First-principles data

r²SCAN gives ZnCdOS in #9 a volume of the unit cell of 279.9 Å³ and a number of formula units Z of 4.
r²SCAN predicts that TiNb3C4 in Pm-3m has a volume of the unit cell (Z = 1) of 88.02 Å³.